[GGA-PBE] InAlO₃ (#9): mean electron mass = 0.39 m_e
[HSE06 hybrid DFT] CsK2VS4 (P-4): theoretical least direct gap = 2.63 eV
[r2SCAN meta-GGA] Ca2Cu(AsO4)2·2H2O (P21/c): density = 3.74 g/cm³, energy above competing phases = -3 meV/atom, cohesive energy = 4.46 eV/atom
[SevenNet-0+D3(BJ) (machine-learned potential)] CdHg₅Se₅S (#6): energy of formation = -0.25 eV/atom